Simulation summary

With r2SCAN, we obtain for Zn₂CdAl₂Se₆ (space group #1) a volume of the unit cell (Z = 1) of 276.9 Å³ and a volume per atom of 25.17 Å³.
With rigid-ion Morse (force field), we obtain for θ-Al₂O₃ (space group #12) a conventional cell volume (Z = 4) of 178.6 Å³.
Calculations on Pd₈GaTe₂ (space group #12) with r2SCAN yield a conventional cell volume (22 atoms) of 366.1 Å³.
With r2SCAN, we obtain for KAlS₂ (space group #15) a conventional cell volume (Z = 4) of 429.3 Å³.